At the r²SCAN level, Cr5Ge3 (space group I4/mcm, #140) shows a relative change in magnetic moment per unit volumetric strain, (dM/M)/(dV/V) of 1.13 and a B of 80.8 GPa.
At the r²SCAN level, Ti3IrPtIn3 (space group P-6) shows a relative change in magnetic moment per unit volumetric strain, (dM/M)/(dV/V) of 2.59 and a B of 140 GPa.
According to r2SCAN+U, RuMnSr2O6 (space group I4/m, #87) has a relative change in magnetic moment per unit volumetric strain, (dM/M)/(dV/V) of 0.40 and a B of 150 GPa.
At the r²SCAN level, Gd3MnB7 (space group Cmcm) shows a relative change in magnetic moment per unit volumetric strain, (dM/M)/(dV/V) of 0.30 and a B of 153 GPa.
According to r²SCAN, EuB3O6 (space group C2/c, #15) has a relative change in magnetic moment per unit volumetric strain, (dM/M)/(dV/V) of 0.25 and a B of 69.4 GPa.
According to r2SCAN+rVV10, Y6AuTe2 (space group Pnma) has a relative change in magnetic moment per unit volumetric strain, (dM/M)/(dV/V) of 2.60 and a B of 62.9 GPa.
According to r²SCAN, TiScSr2O6 (space group C2/m, #12) has a relative change in magnetic moment per unit volumetric strain, (dM/M)/(dV/V) of 0.43 and a B of 154 GPa.
At the r2SCAN+rVV10 level, Pt3ZnO8 (space group R-3m, #166) shows a relative change in magnetic moment per unit volumetric strain, (dM/M)/(dV/V) of 0.02 and a B of 56.4 GPa.
At the r2SCAN+U level, V6SnO12 (space group R-3, #148) shows a relative change in magnetic moment per unit volumetric strain, (dM/M)/(dV/V) of 0.33 and a B of 221 GPa.
According to r²SCAN, Pt5Ni7 (space group Pmmm, #47) has a relative change in magnetic moment per unit volumetric strain, (dM/M)/(dV/V) of 0.68 and a B of 228 GPa.
According to r²SCAN, PtCo3 (space group Pmmn, #59) has a relative change in magnetic moment per unit volumetric strain, (dM/M)/(dV/V) of 0.44 and a B of 230 GPa.